First-principles data

With r2SCAN meta-GGA, we obtain for NiIr<sub>2</sub> in P-3m1 a Ni 3d electron count per atom (filled states) of 8.7, an occupied Ni 3d band centre relative to E<sub>F</sub> of -2.05 eV, an Ir 5d electron count per atom (filled states) of 7.9 and an occupied Ir 5d band centre relative to E<sub>F</sub> of -3.83 eV. With r2SCAN meta-GGA, we obtain for Ni<sub>6</sub>Zn<sub>2</sub>Al in P-62m a formation enthalpy of -0.18 eV atom⁻¹. Calculations on BaLaCl4 in C2/c with r2SCAN+rVV10 yield an unscreened free-electron (Drude) plasma energy of 1.75 eV, a minimum Drude plasma frequency over polarization directions of 0.10 eV, a lowest plasmon frequency of 1.26 eV, an interband transition threshold of 0.36 eV, a transparency window width above the plasmon energy of 0.31 eV and a total solar absorptance of an opaque surface of 81 %. With r2SCAN meta-GGA, we obtain for CaCuCrSe3 in P21/m an absolute value of the nuclear quadrupole coupling constant of copper of 5.36 MHz, a highest zero-field quadrupole resonance frequency of the Cu nuclei of 2.97 MHz, an EFG V<sub>zz</sub> (Cr) of -1.41 ×10²¹ V/m², a η of the EFG at Cr of 0.67, an absolute value of the nuclear quadrupole coupling constant of chromium of 5.13 MHz and a highest zero-field quadrupole resonance frequency of the Cr nuclei of 2.75 MHz. Calculations on the (11-20) facet of Zr<sub>2</sub>MnFe<sub>3</sub> in P6<sub>3</sub>/mmc with r2SCAN meta-GGA yield a surface energy σ of 2.34 J/m². Calculations on GaAl7P2As6 in Pm (-2% biaxial strain in the (100) plane) with M06-2X yield a calculated minimum direct band gap of 4.249 eV. Calculations on MgNi<sub>4</sub>O<sub>5</sub>(O<sub>2</sub>)<sub>2</sub> in P2/c with r2SCAN+U shifted to the HSE06 gap yield a calculated absorption onset relative to the band gap of 0.26 eV, a photon energy at which the direct absorption coefficient reaches 10 μm⁻¹ of 1.86 eV and a theoretical maximum power conversion efficiency of a 0.5 μm thick solar cell from direct absorption of 22.4 %. With r2SCAN meta-GGA, we obtain for Sc2WB6 in P6/mmm an average Bader volume of Sc of 8.8 Å^3, an average Bader volume of W of 13.4 Å^3 and an average Bader volume of B of 8.8 Å^3. With MACE-MPA-0 (machine-learned potential), we obtain for Zr2NbSn2Se10 in P3m1 (remark: doubtful: it includes the strain energy of another functional's geometry) a formation enthalpy of -0.81 eV atom⁻¹. With r2SCAN+rVV10, we obtain for AlB2-type yttrium disilicide (10-10) on cubic ruthenium disulfide (100) (remark: this method failed a lab check: work of separation) a work of separation of 2.34 J/m². Calculations on InV<sub>7</sub>O<sub>18</sub> in R32 (temperature: 300) with Boltzmann equation in PET-OMat, on a structure that the potential relaxed and DFT didn't (remark: without scattering by spins) yield a mean phonon thermal conductivity κ<sub>ph</sub> at 300 K from the Peierls-Boltzmann equation with a learned interatomic potential of 1.52 W/(m·K), a largest eigenvalue of the κ<sub>l</sub> tensor at 300 K (MLIP + BTE) of 2.73 W/(m·K), a smallest eigenvalue of κ<sub>lat</sub> (ML potential, phonon BTE, T = 300 K) of 0.91 W/(m·K), a κ<sub>L</sub>,max/κ<sub>L</sub>,min at 300 K (MLIP, BTE) of 2.99, a mean lattice contribution to the thermal conductivity at 300 K with all elements monoisotopic (Boltzmann equation, machine-learnt potential) of 1.52 W/(m·K) and a MLIP lattice thermal conductivity in the a direction at 300 K from the phonon BTE of 0.91 W/(m·K). Calculations on Tb<sub>3</sub>Ni<sub>13</sub>B<sub>2</sub> in P6/mmm with r2SCAN+rVV10 yield a formation enthalpy of -0.42 eV atom⁻¹.